First-principles data

BaCo(PO4)2 (#148), for T = 300 K by r²SCAN+U -> median mean free path Λ of thermal energy carriers 15 nm, median heat-carrier speed 2.8 km/s, median heat-carrier lifetime 5.8 ps
Y4ScSe5 (#87) by r2SCAN -> C16 33.1 GPa
film of Ba2MgWO6 (100) on InGaP2 (100) [zincblende (110)], fit 4 by r²SCAN+rVV10 with HSE06 band edges -> ΔE_v (Ba2MgWO6 relative to InGaP2) -2.40 eV, ΔE_c (Ba2MgWO6 relative to InGaP2) 0.108 eV
Na2InUBr8 (#10) by r²SCAN+U -> electron effective mass 0.67 m_0
LaHS2 (#11), [100] axis strained uniaxially by -1% by PBEsol -> lowest zone-center optical phonon frequency (negative if imaginary) -159.6 cm-1
Rb3AcNb2O8 (#164) by r2SCAN -> per-atom electron population of the occupied Rb(4p) states 5.9, DOS-weighted average of E − E_VBM over occupied Rb 4p states -8.93 eV, per-atom electron population of the occupied Ac(6d) states 1.1, DOS-weighted average of E − E_VBM over occupied Ac 6d states -2.06 eV, per-atom electron population of the occupied Ac(5f) states 0.5, DOS-weighted average of E − E_VBM over occupied Ac 5f states -1.41 eV
NbSe (#129) by PBEsol -> electronic DOS in a window of about ±0.2 eV centered on the Fermi energy 0.849 states/eV per atom
film of GaAs (110) on Sr3GeO (100) by r²SCAN+rVV10 -> interfacial work of separation 1.21 J m-2, shortest film–substrate distance 2.32 Å, interfacial dipole energy 2.46 eV